the bands' velocities (r2SCAN, with PBEsol's spin-orbit correction) gives Sc₂TeS [P6₃/mmc, hexagonal] (spin-orbit: if heavy) a plasma frequency ωp (r²SCAN, with any spin-orbit correction) of 2.09 eV. the bands' velocities (r2SCAN, with PBEsol's spin-orbit correction) gives ScSbTe [P4/nmm, tetragonal] (spin-orbit: if heavy) a plasma frequency ωp (r²SCAN, with any spin-orbit correction) of 3.73 eV. the bands' velocities (r2SCAN, with PBEsol's spin-orbit correction) gives FeSi-type RhSn a plasma frequency ωp (r²SCAN, with any spin-orbit correction) of 1.81 eV.